* NiYZn4 (R3m, rhombohedral), on the lattice of YPdZn4: GGA-PBEsol (remark: without LO-TO splitting) highest zone-center phonon 254 cm⁻¹
* NiV2 (Fmmm, orthorhombic): optB86b-vdW (remark: without LO-TO splitting) highest zone-center phonon 292 cm⁻¹
* InNi3 (I4/mmm, tetragonal): AM05 (remark: without LO-TO splitting) highest zone-center phonon 261 cm⁻¹
* RbO2Cl (Cmcm), -0.5% biaxial strain in the (001) plane: r2SCAN+D4 (remark: without LO-TO splitting) highest zone-center phonon 831 cm⁻¹
* NiSiTa (F-43m, cubic), +2% biaxial strain in the (001) plane, other dimensions held: HISS (remark: without LO-TO splitting) highest zone-center phonon 310 cm⁻¹
* InNi6Ta (P4/mmm, tetragonal): MACE-MPA-0 (machine-learned potential) (remark: without LO-TO splitting) highest zone-center phonon 244 cm⁻¹
* Ba2Al6O11 (Pnnm): r²SCAN (remark: without LO-TO splitting) highest zone-center phonon 937 cm⁻¹
* Al2CoY (Cmcm, orthorhombic), +1.5% uniaxial strain along [100]: PET-OMat-S (machine-learned potential) (remark: without LO-TO splitting) highest zone-center phonon 336 cm⁻¹